{"compound": "orthorhombic Fe5Rh6Pt", "space_group": "Cmmm", "method": "r²SCAN", "net magnetic moment [μB/formula unit]": 23.03}
{"compound": "Sn6GeO8", "space_group": "P63mc", "method": "r²SCAN", "net magnetic moment [μB/formula unit]": 0.00}
{"compound": "monoclinic NiPSe4", "space_group": "C2/m", "method": "r²SCAN+rVV10", "net magnetic moment [μB/formula unit]": 0.00}
{"compound": "monoclinic Mn5Si", "space_group": "C2/m", "method": "r²SCAN", "net magnetic moment [μB/formula unit]": 0.00}
{"compound": "monoclinic AsTe", "space_group": "P21/m", "method": "vdW-DF-cx", "net magnetic moment [μB/formula unit]": 0.00}
{"compound": "cubic HfAl2", "space_group": "Fd-3m", "method": "r²SCAN", "net magnetic moment [μB/formula unit]": 0.00}
{"compound": "DyAgTe2", "space_group": "P-421m", "method": "HSE06", "remark": "4f moments left out", "net magnetic moment [μB/formula unit]": 0.00}
{"compound": "orthorhombic LaBiFe2O6", "space_group": "Pmn21", "method": "r²SCAN", "net magnetic moment [μB/formula unit]": 0.00}
{"compound": "tetragonal BaSrBe4P4", "space_group": "P4/mmm", "method": "r²SCAN", "net magnetic moment [μB/formula unit]": 0.00}
{"compound": "monoclinic NiWO4", "space_group": "P2/c", "method": "MS2", "remark": "in its own antiferromagnetic order", "net magnetic moment [μB/formula unit]": 0.00}
{"compound": "Fe3B7O13F", "space_group": "R3c", "method": "r²SCAN+U", "net magnetic moment [μB/formula unit]": 0.00}
{"compound": "Ruddlesden-Popper Sr3Mo2O7", "space_group": "I4/mmm", "method": "r²SCAN", "net magnetic moment [μB/formula unit]": 0.00}